DFT results

formula  symmetry  theory  remark  result
SrCu2Sn  P63/mmc  PET-OMAD-S (machine-learned potential)  -  unit-cell volume 178.0 Å³; number of atoms in the cell 8
MoTe2  C2/m  r2SCAN+rVV10  -  cell volume (12 atoms) 314.7 Å³; volume per atom 26.23 Å³
rutile-type VF2  -  DFT (r2SCAN)  -  unit cell volume 74.28 Å³; number of formula units Z 2
CdZnTe2  P3m1  revPBE  -  unit cell volume 137.7 Å³; number of formula units Z 1; volume per atom 34.43 Å³
K3SmGa3B12S12I  P6322  DFT (r2SCAN)  -  unit-cell volume 1350 Å³; number of atoms in the cell 64
YFeGe2  R-3m  DFT (PBEsol)  not the ground state  volume of the unit cell (hexagonal axes, 12 atoms) 204.5 Å³
CaNi4O8  R-3m  DFT (PBEsol)  -  cell volume V (hexagonal axes, Z = 3) 456.2 Å³
Si3Ge3N8  R-3m  DFT (PBE)  -  unit cell volume (hexagonal axes) 391.6 Å³; number of formula units Z 3
CsTlZnI4  P2_1/m  r2SCAN+rVV10  -  cell volume V 577.9 Å³; number of formula units Z 2
NaLi5MnCl8  Immm  MACE-MPA-0 (machine-learned potential)  -  conventional cell volume 590.4 Å³; number of formula units Z 2
CdHgSSe  Cm  DFT (r2SCAN)  -  conventional cell volume 660.2 Å³; number of formula units Z 6
Sn3Ge3N8  Pm  DFT (PBEsol)  -  conventional cell volume 196.8 Å³; number of atoms in the cell 14